[r2SCAN+rVV10] amorphous 73.4SiO2–20.3B2O3–6.3P2O5 (mol%) (remark: a learned potential made the glass; the cells have voids): harmonic heat capacity (100 K) = 0.285 J/(g K), harmonic heat capacity (150 K) = 0.434 J/(g K), harmonic heat capacity (200 K) = 0.562 J/(g K), harmonic heat capacity (250 K) = 0.673 J/(g K), harmonic heat capacity (300 K) = 0.768 J/(g K), harmonic heat capacity (400 K) = 0.918 J/(g K)
[r2SCAN+rVV10] a-Si0.61La0.39O1.381N0.283 (remark: a learned potential made the glass): harmonic heat capacity (100 K) = 0.192 J/(g K), harmonic heat capacity (150 K) = 0.282 J/(g K), harmonic heat capacity (200 K) = 0.353 J/(g K), harmonic heat capacity (250 K) = 0.411 J/(g K), harmonic heat capacity (300 K) = 0.457 J/(g K), harmonic heat capacity (400 K) = 0.525 J/(g K)
[r2SCAN+rVV10] a-Si0.72B0.11Al0.1La0.07O0.969N0.594 (remark: a learned potential made the glass): harmonic heat capacity (500 K) = 0.868 J/(g K), harmonic heat capacity (600 K) = 0.928 J/(g K)
[r2SCAN+rVV10] a-Ge19Sb17Se64 (remark: a learned potential made the glass): harmonic heat capacity (100 K) = 0.207 J/(g K), harmonic heat capacity (150 K) = 0.245 J/(g K), harmonic heat capacity (200 K) = 0.263 J/(g K), harmonic heat capacity (250 K) = 0.273 J/(g K), harmonic heat capacity (300 K) = 0.279 J/(g K), harmonic heat capacity (400 K) = 0.285 J/(g K)
[r2SCAN+rVV10] amorphous As13Ge10Te77 (remark: a learned potential made the glass): harmonic heat capacity (100 K) = 0.176 J/(g K), harmonic heat capacity (150 K) = 0.195 J/(g K), harmonic heat capacity (200 K) = 0.204 J/(g K), harmonic heat capacity (250 K) = 0.208 J/(g K), harmonic heat capacity (300 K) = 0.211 J/(g K), harmonic heat capacity (400 K) = 0.213 J/(g K)
[r²SCAN] amorphous Fe58B35Co7 (remark: a learned potential made the glass): harmonic heat capacity (500 K) = 0.569 J/(g K), harmonic heat capacity (600 K) = 0.583 J/(g K)
[r²SCAN] amorphous Ni50B30W20 (remark: a learned potential made the glass): harmonic heat capacity (500 K) = 0.334 J/(g K), harmonic heat capacity (600 K) = 0.342 J/(g K)
[r2SCAN+rVV10] amorphous 83HfO2–17Ta2O5 (mol%) (remark: a learned potential made the glass): harmonic heat capacity (500 K) = 0.326 J/(g K), harmonic heat capacity (600 K) = 0.337 J/(g K)
[r2SCAN+rVV10] a-Se50Te50 (remark: a learned potential made the glass): harmonic heat capacity (500 K) = 0.239 J/(g K), harmonic heat capacity (600 K) = 0.240 J/(g K)
[r2SCAN+rVV10] a-Al0.51Si0.49O0.928N0.545 (remark: a learned potential made the glass): harmonic heat capacity (100 K) = 0.209 J/(g K), harmonic heat capacity (150 K) = 0.373 J/(g K), harmonic heat capacity (200 K) = 0.518 J/(g K), harmonic heat capacity (250 K) = 0.642 J/(g K), harmonic heat capacity (300 K) = 0.743 J/(g K), harmonic heat capacity (400 K) = 0.891 J/(g K)
[r2SCAN+rVV10] amorphous 51.3ZnO–28.7GeO2–17.4WO3–2.6Al2O3 (mol%) (remark: a learned potential made the glass): harmonic heat capacity (100 K) = 0.206 J/(g K), harmonic heat capacity (150 K) = 0.290 J/(g K), harmonic heat capacity (200 K) = 0.354 J/(g K), harmonic heat capacity (250 K) = 0.402 J/(g K), harmonic heat capacity (300 K) = 0.439 J/(g K), harmonic heat capacity (400 K) = 0.489 J/(g K)
[r2SCAN+rVV10] a-Si0.72Al0.28O0.989N0.581 (remark: a learned potential made the glass): harmonic heat capacity (500 K) = 0.975 J/(g K), harmonic heat capacity (600 K) = 1.04 J/(g K)
[r2SCAN+rVV10] amorphous 88.1TiO2–8.3PbO–3.6Nb2O5 (mol%) (remark: a learned potential made the glass): harmonic heat capacity (500 K) = 0.680 J/(g K), harmonic heat capacity (600 K) = 0.705 J/(g K)
[r2SCAN+rVV10] amorphous Si92H8 at 2.391 g/cm³ (remark: a learned potential made the glass): harmonic heat capacity (100 K) = 0.296 J/(g K), harmonic heat capacity (150 K) = 0.458 J/(g K), harmonic heat capacity (200 K) = 0.584 J/(g K), harmonic heat capacity (250 K) = 0.674 J/(g K), harmonic heat capacity (300 K) = 0.737 J/(g K), harmonic heat capacity (400 K) = 0.813 J/(g K)
[r2SCAN+rVV10] amorphous 76ZnO-24MgO (mol%) (remark: a learned potential made the glass): harmonic heat capacity (100 K) = 0.248 J/(g K), harmonic heat capacity (150 K) = 0.360 J/(g K), harmonic heat capacity (200 K) = 0.447 J/(g K), harmonic heat capacity (250 K) = 0.509 J/(g K), harmonic heat capacity (300 K) = 0.553 J/(g K), harmonic heat capacity (400 K) = 0.607 J/(g K)
[r2SCAN+rVV10] amorphous 41.8Al2O3–50.7SiO2–7.5Y2O3 (mol%) (remark: a learned potential made the glass): harmonic heat capacity (100 K) = 0.232 J/(g K), harmonic heat capacity (150 K) = 0.382 J/(g K), harmonic heat capacity (200 K) = 0.511 J/(g K), harmonic heat capacity (250 K) = 0.617 J/(g K), harmonic heat capacity (300 K) = 0.703 J/(g K), harmonic heat capacity (400 K) = 0.826 J/(g K)
[r2SCAN+rVV10] amorphous 89.5SiO2–10.5La2O3 (mol%) (remark: a learned potential made the glass): harmonic heat capacity (100 K) = 0.225 J/(g K), harmonic heat capacity (150 K) = 0.340 J/(g K), harmonic heat capacity (200 K) = 0.433 J/(g K), harmonic heat capacity (250 K) = 0.511 J/(g K), harmonic heat capacity (300 K) = 0.575 J/(g K), harmonic heat capacity (400 K) = 0.672 J/(g K)
[r2SCAN+rVV10] amorphous 61.4ZrO2–13.6Ta2O5–25TiO2 (mol%) (remark: a learned potential made the glass): harmonic heat capacity (100 K) = 0.165 J/(g K), harmonic heat capacity (150 K) = 0.256 J/(g K), harmonic heat capacity (200 K) = 0.328 J/(g K), harmonic heat capacity (250 K) = 0.381 J/(g K), harmonic heat capacity (300 K) = 0.421 J/(g K), harmonic heat capacity (400 K) = 0.471 J/(g K)
[r2SCAN+rVV10] a-Ag25Sb25Te50 (remark: a learned potential made the glass): harmonic heat capacity (500 K) = 0.204 J/(g K), harmonic heat capacity (600 K) = 0.205 J/(g K)
[r2SCAN+rVV10] amorphous 49.7ZrO2–32.8TiO2–11.6HfO2–5.8Y2O3 (mol%) (remark: a learned potential made the glass): harmonic heat capacity (100 K) = 0.177 J/(g K), harmonic heat capacity (150 K) = 0.280 J/(g K), harmonic heat capacity (200 K) = 0.362 J/(g K), harmonic heat capacity (250 K) = 0.422 J/(g K), harmonic heat capacity (300 K) = 0.465 J/(g K), harmonic heat capacity (400 K) = 0.521 J/(g K)
[r2SCAN+rVV10] a-C70Si30 (density 2.154 g/cm³) (remark: a learned potential made the glass): harmonic heat capacity (100 K) = 0.207 J/(g K), harmonic heat capacity (150 K) = 0.373 J/(g K), harmonic heat capacity (200 K) = 0.525 J/(g K), harmonic heat capacity (250 K) = 0.658 J/(g K), harmonic heat capacity (300 K) = 0.772 J/(g K), harmonic heat capacity (400 K) = 0.950 J/(g K)
[r2SCAN+rVV10] amorphous 46.8HfO2–21.3La2O3–20.6Al2O3–11.3SiO2 (mol%) (remark: a learned potential made the glass): harmonic heat capacity (100 K) = 0.155 J/(g K), harmonic heat capacity (150 K) = 0.228 J/(g K), harmonic heat capacity (200 K) = 0.285 J/(g K), harmonic heat capacity (250 K) = 0.329 J/(g K), harmonic heat capacity (300 K) = 0.362 J/(g K), harmonic heat capacity (400 K) = 0.405 J/(g K)
[r2SCAN+rVV10] amorphous 57.1HfO2–25.4SiO2–5.8Al2O3–11.6TiO2 (mol%) (remark: a learned potential made the glass): harmonic heat capacity (100 K) = 0.143 J/(g K), harmonic heat capacity (150 K) = 0.217 J/(g K), harmonic heat capacity (200 K) = 0.278 J/(g K), harmonic heat capacity (250 K) = 0.325 J/(g K), harmonic heat capacity (300 K) = 0.362 J/(g K), harmonic heat capacity (400 K) = 0.412 J/(g K)
[r2SCAN+rVV10] amorphous Sc46Al33La21 oxide (remark: a learned potential made the glass): harmonic heat capacity (500 K) = 0.667 J/(g K), harmonic heat capacity (600 K) = 0.691 J/(g K)
[r2SCAN+rVV10] amorphous Si77Al15Na8 oxide (remark: a learned potential made the glass; the cells have voids): harmonic heat capacity (100 K) = 0.274 J/(g K), harmonic heat capacity (150 K) = 0.427 J/(g K), harmonic heat capacity (200 K) = 0.555 J/(g K), harmonic heat capacity (250 K) = 0.663 J/(g K), harmonic heat capacity (300 K) = 0.753 J/(g K), harmonic heat capacity (400 K) = 0.890 J/(g K)
[r²SCAN] a-N40Si36W24 (remark: a learned potential made the glass; the alloy has partly unmixed): harmonic heat capacity (500 K) = 0.358 J/(g K), harmonic heat capacity (600 K) = 0.374 J/(g K)
[r2SCAN+rVV10] amorphous 49.5ZrO2–25.8HfO2–17.2TiO2–7.5Lu2O3 (mol%) (remark: a learned potential made the glass): harmonic heat capacity (500 K) = 0.443 J/(g K), harmonic heat capacity (600 K) = 0.458 J/(g K)
[r2SCAN+rVV10] amorphous 60Ta2O5–30Nb2O5–10Y2O3 (mol%) (remark: a learned potential made the glass): harmonic heat capacity (500 K) = 0.407 J/(g K), harmonic heat capacity (600 K) = 0.421 J/(g K)
[r2SCAN+rVV10] amorphous Sb32Ge5Se63 (remark: a learned potential made the glass): harmonic heat capacity (500 K) = 0.266 J/(g K), harmonic heat capacity (600 K) = 0.267 J/(g K)
[r2SCAN+rVV10] amorphous 47.1Al2O3–52.9SiO2 (mol%) (remark: a learned potential made the glass): harmonic heat capacity (100 K) = 0.240 J/(g K), harmonic heat capacity (150 K) = 0.406 J/(g K), harmonic heat capacity (200 K) = 0.549 J/(g K), harmonic heat capacity (250 K) = 0.669 J/(g K), harmonic heat capacity (300 K) = 0.767 J/(g K), harmonic heat capacity (400 K) = 0.907 J/(g K)
[r2SCAN+rVV10] a-Hf0.88Al0.12O0.776N0.776 (remark: a learned potential made the glass): harmonic heat capacity (100 K) = 0.110 J/(g K), harmonic heat capacity (150 K) = 0.161 J/(g K), harmonic heat capacity (200 K) = 0.202 J/(g K), harmonic heat capacity (250 K) = 0.234 J/(g K), harmonic heat capacity (300 K) = 0.258 J/(g K), harmonic heat capacity (400 K) = 0.289 J/(g K)
[r2SCAN+rVV10] amorphous 65.3In2O3–18.2ZnO–16.5ZrO2 (mol%) (remark: a learned potential made the glass): harmonic heat capacity (500 K) = 0.434 J/(g K), harmonic heat capacity (600 K) = 0.446 J/(g K)